Calculated properties

[r2SCAN] NaBC7 in P1: volume of the unit cell = 301.1 Å³, number of atoms in the cell = 27, volume per atom = 11.15 Å³
[r2SCAN] uranium monosilicide (USi) in Imma: volume of the unit cell = 146.2 Å³, number of atoms in the cell = 8
[MACE-MPA-0 (machine-learned potential)] CdSiN2 in R3m: volume of the unit cell (hexagonal axes) = 150.9 Å³, number of formula units Z = 3
[r2SCAN] ordered CdS0.5Se0.5 in Pmn21: volume of the unit cell = 217.1 Å³, number of atoms in the cell = 8, volume per atom = 27.14 Å³